tetragonal Y2PtO5 (space group P42/m, tetragonal)
functional: r2SCAN
unit cell volume (32 atoms): 432.6 Å³

trigonal Hf5Ta2W2C9 (space group P-3m1, trigonal)
functional: r2SCAN
unit cell volume (18 atoms): 208.1 Å³
volume per atom: 11.56 Å³

ScAuO2 (space group R-3m)
functional: SCAN
unit cell volume (hexagonal axes): 165.4 Å³
number of atoms in the cell: 12

Zn2In3MnS8 (space group R-3m)
functional: SevenNet-l3i5 (machine-learned potential)
unit cell volume (hexagonal axes, Z = 3): 894.7 Å³

wurtzite AlP
functional: PBEsol
unit cell volume (Z = 2): 81.88 Å³
volume per atom: 20.47 Å³

trigonal Y2SiI2 (space group P-3m1, trigonal)
functional: r2SCAN+rVV10
unit cell volume: 162.2 Å³
number of atoms in the cell: 5
volume per atom: 32.44 Å³

monoclinic SnPt3S8 (space group C2/m, monoclinic)
functional: rev-vdW-DF2
unit cell volume: 469.1 Å³
number of formula units Z: 2

hexagonal V4InC2As (space group P-6m2, hexagonal)
functional: PET-OMat-S (machine-learned potential)
unit cell volume (8 atoms): 102.0 Å³
volume per atom: 12.75 Å³

Au2P3 (space group C2/m)
functional: r2SCAN+rVV10
unit cell volume: 378.6 Å³
number of atoms in the cell: 20
volume per atom: 18.93 Å³

Sn3ZnO4 (space group P4mm)
functional: LDA
unit cell volume (Z = 1): 130.4 Å³
volume per atom: 16.30 Å³

orthorhombic Cd5S2Se3 (space group Imm2, orthorhombic)
functional: HSE06
unit cell volume: 551.5 Å³
number of formula units Z: 2

cubic WS3 (space group Pm-3m, cubic)
functional: LDA
unit cell volume (4 atoms): 97.57 Å³

monoclinic CuPdF4 (space group P21/c, monoclinic)
functional: r2SCAN
unit cell volume (Z = 2): 156.8 Å³
volume per atom: 13.07 Å³

monoclinic V2O5 (space group C2/m, monoclinic)
functional: r2SCAN+rVV10
unit cell volume: 317.5 Å³
number of atoms in the cell: 28

orthorhombic Ni4Cu20Be22PbSn (space group Amm2, orthorhombic)
functional: r2SCAN
unit cell volume (96 atoms): 1009 Å³

InMo2O6 (space group C2/m)
functional: r2SCAN
unit cell volume (18 atoms): 211.0 Å³

orthorhombic CoNi2Al3 (space group Cmmm, orthorhombic)
functional: PBEsol
unit cell volume: 139.0 Å³
number of formula units Z: 2

rhombohedral Na3TaSSe3 (space group R3m, rhombohedral)
functional: PBEsol
unit cell volume (hexagonal axes, 24 atoms): 1048 Å³

monoclinic Cs2Bi4S7 (space group C2/m, monoclinic)
functional: r2SCAN+rVV10
unit cell volume (Z = 2): 774.8 Å³

rhombohedral CsN3 (space group R-3m, rhombohedral)
functional: HSE06
unit cell volume (hexagonal axes): 338.2 Å³
number of formula units Z: 3

orthorhombic Au2HgTe2 (space group Pmmn, orthorhombic)
functional: SG4
unit cell volume (10 atoms): 245.6 Å³

CdI2-type HfSe2
functional: r2SCAN+rVV10
unit cell volume (Z = 1): 75.66 Å³

tetragonal Cu3Bi3Sn2 (space group P4mm, tetragonal)
functional: PBE
unit cell volume: 185.1 Å³
number of atoms in the cell: 8

Bi4Se4I3Cl (space group Cm)
functional: r2SCAN+D3(BJ)
unit cell volume (24 atoms): 814.5 Å³
volume per atom: 33.94 Å³

Nb2Pt (space group P4/nmm)
functional: PET-OMat-S (machine-learned potential)
unit cell volume: 105.3 Å³
number of formula units Z: 2

orthorhombic MoRuRhPt (space group Pmmm, orthorhombic)
functional: PBEsol
unit cell volume: 56.55 Å³
number of atoms in the cell: 4
volume per atom: 14.14 Å³

cubic HfCu4Zn (space group F-43m, cubic)
functional: LDA+U
unit cell volume (24 atoms): 306.7 Å³

hexagonal AuTi3N2 (space group P63/mmc, hexagonal)
functional: r2SCAN
unit cell volume (Z = 2): 145.1 Å³

tetragonal FePd6Au (space group P4/mmm, tetragonal)
functional: r2SCAN
unit cell volume (Z = 1): 119.7 Å³

trigonal KCdCrCl6 (space group P-31c, trigonal)
functional: r2SCAN+U+rVV10
unit cell volume: 484.6 Å³
number of atoms in the cell: 18
volume per atom: 26.92 Å³

rhombohedral MgCO3 (space group R32, rhombohedral)
functional: optB86b-vdW
unit cell volume (hexagonal axes): 146.8 Å³
number of atoms in the cell: 15

monoclinic Be2Ge2SbP3 (space group C2, monoclinic)
functional: r2SCAN+rVV10
unit cell volume: 305.6 Å³
number of atoms in the cell: 16